AgHg2InS4 (I-42m) / r²SCANh / cell volume V: 402.9 Å³ / number of atoms in the cell: 16
NaO (P$\bar{6}$m2, hexagonal) / OFR2 / cell volume V (4 atoms): 49.50 Å³
Hg$_{2}$CdTe$_{3}$ (Imm2, orthorhombic) / mBEEF / cell volume V: 419.7 Å³ / number of formula units Z: 2
Cs$_{2}$Al$_{2}$SO$_{3}$ (R$\bar{3}$m, rhombohedral) / PBE / cell volume V (hexagonal axes): 502.9 Å³ / number of atoms in the cell: 24
Ba$_{6}$Al$_{4}$(B$_{6}$O$_{13}$)(B$_{6}$O$_{14}$)(BO$_{3}$)$_{2}$ (P$\bar{1}$, triclinic) / optB88-vdW / cell volume V: 1435 Å³ / number of atoms in the cell: 114 / volume per atom: 12.59 Å³
Ga$_{7}$AlSe$_{5}$S$_{3}$ (P3m1, trigonal) / rev-vdW-DF2 / cell volume V: 380.1 Å³ / number of formula units Z: 1
V$_{2}$O$_{5}$ (R$\bar{3}$m, rhombohedral) / PBEsol (remark: doubtful: it relaxed to a cell whose proportions differ from the given one's by over 8%) / cell volume V (hexagonal axes, Z = 3): 322.1 Å³
TaRuW2Mo2 (I4/mmm) / PBEsol / cell volume V: 373.1 Å³ / number of atoms in the cell: 24 / volume per atom: 15.55 Å³
CoIn (Pm$\bar{3}$m, cubic) / LDA / cell volume V (2 atoms): 28.18 Å³ / volume per atom: 14.09 Å³
Mn$_{3}$Fe$_{4}$HgO$_{12}$ (C2/m, monoclinic) / PBE+U / cell volume V (40 atoms): 427.2 Å³
NaO6PtTe (P-31c, no. 163) / r²SCAN / cell volume V (Z = 2): 235.6 Å³
CaMgAg4 (F-43m) / r²SCAN / cell volume V (24 atoms): 493.2 Å³
RuBi$_{2}$ (Pnnm, orthorhombic) / vdW-DF3-opt1 / cell volume V: 142.7 Å³ / number of formula units Z: 2 / volume per atom: 23.78 Å³
Pd$_{6}$InBi$_{11}$ (C2, monoclinic) / r²SCAN / cell volume V: 934.6 Å³ / number of formula units Z: 2 / volume per atom: 25.96 Å³
ZnPd$_{2}$In (Fm$\bar{3}$m, cubic) / M06-SX / cell volume V: 256.6 Å³ / number of atoms in the cell: 16
HfRh$_{3}$ (R$\bar{3}$m, rhombohedral) / r²SCAN / cell volume V (hexagonal axes, 12 atoms): 180.1 Å³ / volume per atom: 15.01 Å³
Hf$_{4}$MoWPb$_{2}$ (P4/mmm, tetragonal) / PBEsol / cell volume V: 159.8 Å³ / number of formula units Z: 1 / volume per atom: 19.97 Å³
Al$_{3}$AsSb$_{2}$ (I$\bar{4}$m2, tetragonal) / HSE06 / cell volume V: 325.2 Å³ / number of atoms in the cell: 12 / volume per atom: 27.10 Å³
AlNbCO (P3m1, trigonal) / AM05 / cell volume V: 49.50 Å³ / number of formula units Z: 1
Au$_{2}$GeBi$_{2}$ (P$\bar{1}$, triclinic) / PBEsol / cell volume V: 229.4 Å³ / number of formula units Z: 2
Zr$_{3}$NbTa$_{2}$Au$_{4}$ (Amm2, orthorhombic) / HSE06 / cell volume V: 378.0 Å³ / number of formula units Z: 2
Ag7AuAl2Sb (Cm) / HSE06 / cell volume V (Z = 2): 393.4 Å³
Na$_{2}$Ti$_{4}$O$_{9}$ (C2/m, monoclinic) / r²SCAN / cell volume V: 737.4 Å³ / number of atoms in the cell: 60
HgSbAs (R3m, rhombohedral) / WC / cell volume V (hexagonal axes, 9 atoms): 217.2 Å³
CrNi8 (I4/mmm) / GAM / cell volume V: 202.5 Å³ / number of atoms in the cell: 18 / volume per atom: 11.25 Å³
MgTa2O6 (P42/mnm) / PBEsol / cell volume V (Z = 2): 205.3 Å³
LiAlGeO$_{4}$ (I$\bar{4}$, tetragonal) / LDA / cell volume V: 166.1 Å³ / number of atoms in the cell: 14 / volume per atom: 11.86 Å³
CeCs2Ge3O9 (P6_3/m, no. 176) / r²SCAN / cell volume V (30 atoms): 543.3 Å³ / volume per atom: 18.11 Å³
Bi$_{3}$Te$_{4}$ (P$\bar{3}$m1, trigonal) / rev-vdW-DF2 / cell volume V: 1464 Å³ / number of atoms in the cell: 42 / volume per atom: 34.86 Å³
α-HfNBr / optB88-vdW / cell volume V: 126.6 Å³ / number of formula units Z: 2 / volume per atom: 21.10 Å³
La4AgGeO (Cmcm) / r²SCAN / cell volume V: 767.8 Å³ / number of formula units Z: 4
LiAg$_{3}$Cl$_{4}$ (P$\bar{4}$3m, cubic) / optB88-vdW / cell volume V: 205.6 Å³ / number of atoms in the cell: 8